{"compound": "Be3MnTe4", "space_group": "I-42m, no. 121", "method": "HSE06 hybrid DFT", "conventional cell volume (16 atoms) [Å³]": 395.2}
{"compound": "Zr6C5", "space_group": "C2/m", "method": "r2SCAN meta-GGA", "remark": "doubtful", "cell volume V [Å³]": 315.8, "number of formula units Z": 2, "volume per atom [Å³]": 14.35}